With SOGGA, we obtain for tetragonal MgCa$_2$GeN (P4/mmm, no. 123) a unit cell volume (5 atoms) of 96.58 Å³.

With r2SCAN meta-GGA, we obtain for hexagonal Mo$_2$Ti (P6$_3$/mmc, no. 194) a unit cell volume (12 atoms) of 201.4 Å³.

With SCAN, we obtain for tetragonal GaTlAs$_2$ (P4/mmm, no. 123) (remark: doubtful: it relaxed to a cell whose proportions differ from the given one's by over 8%) a unit cell volume (4 atoms) of 88.41 Å³ and a volume per atom of 22.10 Å³.

With r2SCAN+rVV10, we obtain for orthorhombic PtCoSi$_2$ (Pmc2$_1$, no. 26) a unit cell volume (Z = 2) of 104.7 Å³ and a volume per atom of 13.09 Å³.

With r2SCAN+U, we obtain for BaW6O18 (P6mm) a unit cell volume (25 atoms) of 359.8 Å³.

With r2SCAN+rVV10, we obtain for trigonal Zr$_5$TlB$_8$Bi (P3m1, no. 156) a unit cell volume of 201.6 Å³, a number of atoms in the cell of 15 and a volume per atom of 13.44 Å³.

Calculations on orthorhombic Al$_3$Hf (Fmmm, no. 69) with BEEF-vdW yield a unit cell volume of 276.6 Å³, a number of atoms in the cell of 16 and a volume per atom of 17.29 Å³.

With r2SCAN+rVV10, we obtain for Fe7Ge3 (R-3m) a unit cell volume (hexagonal axes, Z = 3) of 363.6 Å³.

With DFT (PBEsol), we obtain for Be2CuGaS4 (I-42m) a unit cell volume (Z = 2) of 258.4 Å³ and a volume per atom of 16.15 Å³.

With r2SCAN meta-GGA, we obtain for cubic SnCu$_6$Sb (Fm$\bar{3}$m, no. 225) a unit cell volume (Z = 4) of 455.8 Å³ and a volume per atom of 14.24 Å³.

Calculations on monoclinic Al$_3$Ga$_6$InMg$_5$Te$_{20}$ (C2, no. 5) with r2SCAN meta-GGA yield a unit cell volume of 2305 Å³ and a number of formula units Z of 2.

With DFT-LDA, we obtain for hexagonal SnCuY$_3$Se$_7$ (P6$_3$, no. 173) a unit cell volume of 542.1 Å³ and a number of atoms in the cell of 24.

Calculations on trigonal Ag$_3$HF$_2$ (P$\bar{3}$m1, no. 164) with DFT (PBEsol) yield a unit cell volume of 74.31 Å³ and a number of atoms in the cell of 6.

Calculations on cubic ZnCoZr$_6$ (Pm$\bar{3}$, no. 200) with DFT (PBEsol) yield a unit cell volume (8 atoms) of 153.5 Å³.

With r2SCAN+U+rVV10, we obtain for SnO2 (P-31m) a unit cell volume (Z = 3) of 105.9 Å³.

With DFT-LDA, we obtain for rhombohedral GaAlN$_2$ (R3m, no. 160) a unit cell volume (hexagonal axes) of 256.5 Å³ and a number of formula units Z of 6.